Ge6SSe3Te2 (P3m1) | PET-OMAD-S (machine-learned potential) | cell volume V 274.2 Å³ | number of formula units Z 1 | volume per atom 22.85 Å³
Pt (Fm-3m) | AM05 | cell volume V (4 atoms) 59.62 Å³